{"formula": "C10H15CuN3O4", "sg": "P-1", "xc": "r2SCAN+rVV10", "ΔE_hull [meV per atom]": 162, "cohesive energy [eV/atom]": 4.65, "mass density [g/cc]": 1.72}
{"formula": "C₆H₆LiNO₄", "sg": "No. 14", "xc": "r2SCAN+rVV10", "ΔE_hull [meV per atom]": 256, "cohesive energy [eV/atom]": 4.92, "mass density [g/cc]": 1.62}
{"formula": "C₅H₆N₄O₄", "sg": "No. 14", "xc": "r2SCAN+rVV10", "ΔE_hull [meV per atom]": 575, "cohesive energy [eV/atom]": 4.46, "mass density [g/cc]": 1.71}
{"formula": "Lu₂Te₃ (lutetium(III) telluride)", "sg": "No. 70", "xc": "r2SCAN+rVV10", "ΔE_hull [meV per atom]": 0.0, "cohesive energy [eV/atom]": 4.89, "mass density [g/cc]": 7.49, "formation energy with SOC [eV/atom]": -1.539, "observed": "density = 7.8 g/cm³"}
{"formula": "Li₂TlSbCl₆", "sg": "No. 148", "xc": "r2SCAN+rVV10", "ΔE_hull [meV per atom]": 50, "cohesive energy [eV/atom]": 3.12, "mass density [g/cc]": 3.31, "formation energy with SOC [eV/atom]": -1.469}
{"formula": "RbK2AgBr5", "sg": "Cmc21", "xc": "r2SCAN+rVV10", "ΔE_hull [meV per atom]": 67, "cohesive energy [eV/atom]": 2.87, "mass density [g/cc]": 3.76}
{"formula": "Mn₂PdI₆", "sg": "No. 162", "xc": "r2SCAN+U+rVV10", "ΔE_hull [meV per atom]": 39, "mass density [g/cc]": 5.48, "formation energy with SOC [eV/atom]": -0.600}
{"formula": "Ca₄FeNi₂C₅", "sg": "No. 12", "xc": "r²SCAN", "ΔE_hull [meV per atom]": 24, "cohesive energy [eV/atom]": 5.25, "mass density [g/cc]": 3.43}
{"formula": "C₉H₁₀N₂OS", "sg": "No. 4", "xc": "r2SCAN+rVV10", "ΔE_hull [meV per atom]": 304, "cohesive energy [eV/atom]": 4.72, "mass density [g/cc]": 1.43}
{"formula": "Cu₂CdSiSe₄", "sg": "No. 31", "xc": "r²SCAN", "ΔE_hull [meV per atom]": 0.0, "cohesive energy [eV/atom]": 3.43, "mass density [g/cc]": 5.40}
{"formula": "Ba7CaIr2O12", "sg": "R32", "xc": "r²SCAN", "ΔE_hull [meV per atom]": 8, "cohesive energy [eV/atom]": 5.38, "mass density [g/cc]": 7.07, "formation energy with SOC [eV/atom]": -2.454}
{"formula": "Bi₄Te₃Se₃", "sg": "No. 8", "xc": "r2SCAN+rVV10", "ΔE_hull [meV per atom]": 1, "cohesive energy [eV/atom]": 2.95, "mass density [g/cc]": 7.53, "formation energy with SOC [eV/atom]": -0.278}
{"formula": "Cu₂ScO₄", "sg": "No. 88", "xc": "r²SCAN", "ΔE_hull [meV per atom]": 5, "cohesive energy [eV/atom]": 5.13, "mass density [g/cc]": 5.67}
{"formula": "MoP₂O₆(P₂O₇)", "sg": "No. 19", "xc": "r²SCAN", "ΔE_hull [meV per atom]": 93, "cohesive energy [eV/atom]": 5.18, "mass density [g/cc]": 3.01}
{"formula": "CsK2Al3F12", "sg": "R-3m", "xc": "r²SCAN", "ΔE_hull [meV per atom]": 64, "cohesive energy [eV/atom]": 4.91, "mass density [g/cc]": 3.21}
{"formula": "Ba₂Fe₃O₈", "sg": "No. 2", "xc": "r2SCAN+U", "ΔE_hull [meV per atom]": 54, "mass density [g/cc]": 5.18}
{"formula": "Tl₂HgZn₂I₆", "sg": "No. 2", "xc": "r2SCAN+rVV10", "ΔE_hull [meV per atom]": 39, "cohesive energy [eV/atom]": 2.19, "mass density [g/cc]": 6.06, "formation energy with SOC [eV/atom]": -0.550}
{"formula": "RbTl₂PbBr₅", "sg": "No. 71", "xc": "r2SCAN+rVV10", "ΔE_hull [meV per atom]": 103, "cohesive energy [eV/atom]": 2.91, "mass density [g/cc]": 5.10, "formation energy with SOC [eV/atom]": -1.063}
{"formula": "GdBiCu2O2Se2", "sg": "P4mm", "xc": "r²SCAN", "ΔE_hull [meV per atom]": 21, "cohesive energy [eV/atom]": 4.54, "mass density [g/cc]": 8.35, "formation energy with SOC [eV/atom]": -1.380}
{"formula": "AgMo₃O₄(PO₄)₃", "sg": "No. 2", "xc": "r2SCAN+U", "ΔE_hull [meV per atom]": 12, "mass density [g/cc]": 4.06}
{"formula": "B₃S₃Br₃", "sg": "No. 14", "xc": "r2SCAN+rVV10", "ΔE_hull [meV per atom]": 0.0, "cohesive energy [eV/atom]": 4.17, "mass density [g/cc]": 2.76}
{"formula": "Cs2ReI2Br4", "sg": "I4/mmm", "xc": "r2SCAN+rVV10", "ΔE_hull [meV per atom]": 8, "cohesive energy [eV/atom]": 3.19, "mass density [g/cc]": 5.24, "formation energy with SOC [eV/atom]": -1.130}
{"formula": "Dy5C2Br9", "sg": "P21/c", "xc": "r2SCAN+rVV10", "remark": "4f levels left out", "ΔE_hull [meV per atom]": 0.0, "mass density [g/cc]": 5.79}
{"formula": "BaLa₂(Te₃O₈)(TeO₃)₂", "sg": "No. 15", "xc": "r²SCAN", "ΔE_hull [meV per atom]": 0.0, "cohesive energy [eV/atom]": 4.79, "mass density [g/cc]": 5.77, "formation energy with SOC [eV/atom]": -2.003}
{"formula": "Er2NCl3", "sg": "C2/m", "xc": "r2SCAN+rVV10", "remark": "4f levels left out", "ΔE_hull [meV per atom]": 0.0, "mass density [g/cc]": 5.88}
{"formula": "C₆H₁₄O₆", "sg": "No. 4", "xc": "r2SCAN+rVV10", "ΔE_hull [meV per atom]": 179, "cohesive energy [eV/atom]": 4.28, "mass density [g/cc]": 1.59}
{"formula": "FrBiCdCl₆", "sg": "No. 149", "xc": "r2SCAN+rVV10", "ΔE_hull [meV per atom]": 40, "mass density [g/cc]": 3.86, "formation energy with SOC [eV/atom]": -1.489}
{"formula": "SmOF", "sg": "Pnma", "xc": "r²SCAN", "remark": "4f levels left out", "ΔE_hull [meV per atom]": 35, "mass density [g/cc]": 7.76, "observed": "SmOF (phase not stated): density = 7.17 g/cm³"}
{"formula": "Rb₂Ac₂PaS₆", "sg": "No. 12", "xc": "r2SCAN+rVV10", "ΔE_hull [meV per atom]": 66, "cohesive energy [eV/atom]": 5.23, "mass density [g/cc]": 4.68, "formation energy with SOC [eV/atom]": -2.078}
{"formula": "Cs₃LaBi₂O₆", "sg": "No. 164", "xc": "r2SCAN+rVV10", "ΔE_hull [meV per atom]": 0.0, "cohesive energy [eV/atom]": 4.41, "mass density [g/cc]": 6.20, "formation energy with SOC [eV/atom]": -1.959}
{"formula": "phenakite (beryllium silicate)", "xc": "r²SCAN", "ΔE_hull [meV per atom]": 0.0, "cohesive energy [eV/atom]": 6.39, "mass density [g/cc]": 2.97, "observed": "density = 3 g/cm³ (phenakite, natural, approximate)"}
{"formula": "AuScTe₂", "sg": "No. 14", "xc": "r2SCAN+rVV10", "ΔE_hull [meV per atom]": 82, "cohesive energy [eV/atom]": 4.10, "mass density [g/cc]": 7.27, "formation energy with SOC [eV/atom]": -0.838}